Computed values

## monoclinic K₂H₂TeO₅ (No. 12)
r2SCAN results
net magnetic moment: 0.00 μB per formula unit

## MnB2 (P6/mmm)
r2SCAN+rVV10 results
net magnetic moment: 0.00 μB per formula unit

## NiAlF5 (Immm)
r2SCAN+U results
net magnetic moment: 0.00 μB per formula unit

## tetragonal Nb₄TaSr₂O₉ (No. 123)
r2SCAN+rVV10 results
net magnetic moment: 0.00 μB per formula unit